{"formula": "hexagonal Bi2Ge2Te5", "sg": "#164", "xc": "HSE", "calculated band-gap energy [eV]": 0.98}